DFT results

PrRhGe (Pnma, No. 62)
functional: DFT (r2SCAN)
distance to the convex hull: 28 meV per atom
N(E_F): 0.68 per eV per atom
γ_band: 4.77 mJ/(mol K²)
mass density: 8.62 g/cm³